First-principles data

Cu$_{2}$MgGeO$_{4}$ [Pc, No. 7] by DFT (r2SCAN) -> mass density 5.06 g/cm^3, decomposition energy (negative if stable) 177 meV per atom, E$_{coh}$ per atom 4.58 eV per atom
MgCoAu$_{2}$B [P4/mmm, No. 123] by DFT (r2SCAN) -> mass density 10.96 g/cm^3, mean NN distance 2.240 angstrom, unit-cell edge length a 4.332 angstrom, unit-cell parameter c 3.939 angstrom, ⟨d$_{NN}$⟩ (Au site, 2-fold coordination) 2.166 angstrom
C$_{4}$H$_{4}$S$_{2}$ [P2$_{1}$, No. 4] by HSE06+D3 -> mass density 1.277 g/cm^3, mean NN distance 1.254 angstrom, unit-cell edge length a 4.314 angstrom, lattice constant b 8.768 angstrom, unit-cell parameter c 8.186 angstrom, β (conventional cell) 102.5 deg
Bi$_{2}$Co$_{2}$O$_{5}$ [Ima2, No. 46] by r²SCAN+U+rVV10 -> mass density 8.10 g/cm^3, decomposition energy (negative if stable) 81 meV per atom
Zr$_{73}$Si$_{27}$ amorphous alloy by DFT (r2SCAN) (remark: a learned potential made the glass) -> ρ 5.98 g/cm^3
aluminium antimonate (AlSbO$_{4}$) [Cmmm, No. 65] by DFT (r2SCAN) -> mass density 5.77 g/cm^3, decomposition energy (negative if stable) 8 meV per atom, E$_{coh}$ per atom 5.22 eV per atom
SbPS [P4/nmm, No. 129] by r²SCAN+D3(BJ) -> mass density 5.231 g/cm^3, mean NN distance 2.714 angstrom, unit-cell edge length a 3.710 angstrom, unit-cell parameter c 8.524 angstrom, ⟨d$_{NN}$⟩ (S site, 4-fold coordination) 2.760 angstrom
amorphous 77.1SiO$_{2}$–11.7P$_{2}$O$_{5}$–11.2SrO (mol%) by r²SCAN+rVV10 (remark: a learned potential made the glass; the cells have voids) -> ρ 2.54 g/cm^3
distorted 1T-niobium(IV) telluride by rev-vdW-DF2 -> mass density 7.35 g/cm^3, decomposition energy (negative if stable) -53 meV per atom, electronic density of states at the Fermi level N(E$_{F}$) 0.40 per eV per atom; vs observed: density = 7.37 g/cm³ (monoclinic, distorted octahedral)
FeCN$_{3}$H$_{6}$S$_{2}$ [P2$_{1}$/c, No. 14] by r²SCAN+rVV10 -> mass density 1.98 g/cm^3, decomposition energy (negative if stable) 9 meV per atom, E$_{coh}$ per atom 4.00 eV per atom
AlTaN$_{2}$ [P6$_{3}$/mmc, No. 194] by DFT (r2SCAN) -> mass density 10.32 g/cm^3, decomposition energy (negative if stable) 102 meV per atom, E$_{coh}$ per atom 6.67 eV per atom, electronic density of states at the Fermi level N(E$_{F}$) 0.01 per eV per atom
ZrTaRu$_{2}$ [P4/mmm, No. 123] by DFT (r2SCAN) -> mass density 11.92 g/cm^3, decomposition energy (negative if stable) 45 meV per atom, E$_{coh}$ per atom 7.07 eV per atom, electronic density of states at the Fermi level N(E$_{F}$) 0.70 per eV per atom